PBEsol run on Y3Ge7 (space group Cmmm) finished: volume = 19.9 Å³ per atom
PET-OMat-S (machine-learned potential) run on Pb3SnSe4 (space group P4/mmm) finished: volume = 29.5 Å³ per atom
r2SCAN run on PaNp2S3 (space group C2/m) finished: volume = 21.8 Å³ per atom
r2SCAN run on tetragonal MgTi2O4 finished: volume = 10.9 Å³ per atom
LDA run on Sr2IrPtCN (space group F222) finished: volume = 18.4 Å³ per atom
r2SCAN run on Ca2Pd6InB (space group C2/m) finished: volume = 18.8 Å³ per atom
r2SCAN run on Pt2Ge (space group I4/mmm) finished: volume = 16.6 Å³ per atom
r²SCAN+rVV10 run on Rb2PaAt6 (space group Fm-3m) finished: volume = 49.0 Å³ per atom
r²SCAN+rVV10 run on Rb2OsCl5F (space group I4mm) finished: volume = 25.7 Å³ per atom
HISS run on V2CrFe (space group Fm-3m) finished: volume = 11.5 Å³ per atom
r2SCAN run on BaSr3O8 (space group Imm2) finished: volume = 18.4 Å³ per atom
r2SCAN run on ZnGa2STe2Se (space group P1) finished: volume = 26.8 Å³ per atom